First-principles data

r²SCAN predicts that La₈CoRhIr₂ in P2/m, No. 10 has a zz component of the Co electric-field-gradient tensor in its principal axis system of -6.50 ×10²¹ V/m², a η of the EFG at Co of 0.29, an absolute value of eQV_zz/h at the cobalt nucleus of 66.0 MHz, a maximum cobalt nuclear quadrupole resonance (NQR) frequency of 14.0 MHz, a zz component of the Rh electric-field-gradient tensor in its principal axis system of 8.14 ×10²¹ V/m² and a η of the EFG at Rh of 0.86. r2SCAN+rVV10 predicts that CoSCl in C2/m, No. 12 has a hole band mass in a direction inclined at 17° to [100] of 2.1 m0, a b-axis hole mass mh,b of 3.6 m0 and a hole mass 17° off the ab-plane normal of 4.7 m0.